Computed values

Calculations on FeNi2Te4 (C2/m, #12) (at 7.5 GPa) with PET-OMat-S (machine-learned potential) yield a lowest optical phonon at the zone centre (negative if imaginary) of 60.52 cm⁻¹.
With r2SCAN, we obtain for Zr2Cu2Ga3 (Cmcm, #63) a states at the Fermi level of 0.25 per eV per atom.
With r2SCAN, we obtain for the 119Sn Mössbauer parameters of RhPdPtSn (Pmmm, #47) an isomer shift against CaSnO3 or SnO2 (Sn) of 1.51 mm/s, a quadrupole splitting (Sn) of -0.31 mm/s, a field gradient Vzz (Sn) of 3.76 ×10²¹ V/m² and a field gradient's asymmetry (Sn) of 0.13.
Calculations on the (111) surface plane of Y2NiMnO6 (YNMO) (P2_1/c, #14) with r2SCAN+U yield a surface energy of 1.55 J/m2.
Calculations on La2AgGaSe5 (Cmc2_1, #36) with r2SCAN+rVV10 yield an energy above hull of 25 meV/atom, a cohesive energy of 4.64 eV/atom and a density of 6.34 g/cm³.
With r2SCAN + SOC, we obtain for BaYSe2F (P4/mmm, #123) a undoped conductivity over relaxation time (a, 900 K) of 3.1e-05 ×10¹⁸ per Ω m s and a undoped conductivity over relaxation time (c, 900 K) of 5.1e-06 ×10¹⁸ per Ω m s.
With r2SCAN+rVV10, we obtain for AgCdSb (F-43m, #216) an elastic constant (C11) of 80.5 GPa, an elastic constant (C12) of 67.9 GPa and an elastic constant (C44) of 17.3 GPa.
With r2SCAN shifted to the HSE06 gap, we obtain for Rb3Y2PuO6 (C2/m, #12) a calculated onset above band gap of 0.12 eV, an onset of direct absorption at 10 per μm of 5.97 eV, a direct absorption at 589 nm of 0.00 per μm and an efficiency of an ideal solar cell 0.5 μm thick by direct absorption of 10.5 %.
Calculations on LiMgVO4 (Cmcm) with r2SCAN yield an electron Frohlich coupling of 5.39, an electron polaron binding of 440 meV, a hole Frohlich coupling of 3.43, a hole polaron binding of 272 meV, a hole polaron mass of 4.8 m_e and a mean longitudinal polar phonon of 75 meV.
With vdW-DF-cx, we obtain for the (100) surface of CdZnO2 (Pna21) (11.8 Å film) (remark: doubtful: it includes the strain energy of another functional's geometry) a surface energy of 1.15 J/m2.
With r2SCAN, we obtain for Hf3Sb (Pm-3m) a calculated band gap of 0.00 eV.
With r2SCAN+rVV10, we obtain for BiPd2F8 (C2/m, #12) (remark: metallic, and in good metals electrons carry most of the heat) a bulk over shear modulus of 2.94, a longitudinal sound speed of 3.40 km/s, a transverse sound speed of 1.65 km/s, a mean sound speed of 1.85 km/s, a Debye temperature of 226 K and a minimum lattice thermal conductivity of 0.63 W/(m K).